MnPO4 [Pnma] | r2SCAN+U | net magnetization: 0.0 μB per atom
Sr3Ta2O8 [C2/c, #15] | DFT-r2SCAN | net magnetization: 0.0 μB per atom
Cu3Co3Te8 [R-3m] | DFT-r2SCAN | position of the reflectivity dip: 410 nm | reflectance at the dip: 42 %
ZrRh4Zn2Ge [P4/mmm, #123] | DFT-r2SCAN | imaginary part of the interband dielectric function at 0.5 eV: 16 | imaginary part of the interband dielectric function at 0.75 eV: 44 | imaginary part of the interband dielectric function at 1 eV: 28 | imaginary part of the interband dielectric function at 1.25 eV: 25 | imaginary part of the interband dielectric function at 1.5 eV: 25 | imaginary part of the interband dielectric function at 2 eV: 22
Li2PdO2 [Immm, #71], lithium-on-palladium antisite defect | r2SCAN with HSE06 band edges (remark: further charges may be stable) | charge-state transition level (-/0) referenced to the VBM: 0.85 eV | charge-state transition level (-/0) under the CBM: 2.35 eV
Sc2MnZn3 [P63/mmc] | DFT-r2SCAN | unscreened free-carrier plasma energy ħω_p: 3.94 eV | minimum unscreened plasma energy over polarizations: 3.01 eV | ħω of the lowest plasmon: 13.62 eV | localised surface plasmon Q factor (−ε_1/ε_2) for 633 nm light: 0.46 | α_s (opaque sample): 40 % | T_lum (film thickness 10 nm): 34 %
La2Y3Ga4 [P21/c, #14] | DFT-r2SCAN | bulk resistivity times mean free path along the axis where the product is largest: 65.5 ×10⁻¹⁶ Ω m²
BaSrOsH6 [F-43m, #216] | DFT-PBEsol | longitudinal sound speed in the polycrystalline material: 3.729 km s⁻¹ | shear sound speed (polycrystalline): 2.033 km s⁻¹ | Θ_D (elastic): 286.8 K
TbMoO4F [P21/c, #14], 300 K | DFT-r2SCAN | frequency at 50% cumulative lattice thermal conductivity for 100 nm grains: 55 1/cm | frequency at 90% cumulative lattice thermal conductivity for 100 nm grains: 348 1/cm
YHfGa3 [Cmcm] | DFT-r2SCAN | volume-normalised absorption cross-section of a small spherical particle in water over 400–700 nm: 15 μm²/μm³ | volume-normalised absorption cross-section of a small spherical particle in water over 700–1350 nm: 6.3 μm²/μm³
ordered FrMg0.5Zn1.5F6 [R-3m, #166] | DFT-r2SCAN | bulk resistivity times mean free path along the axis where the product is largest: 124 ×10⁻¹⁶ Ω m² | spin polarisation of the current: -100 %
NiRhSn4 [I4/mcm] | DFT-r2SCAN | position of the reflectivity dip: 490 nm | reflectance at the dip: 51 %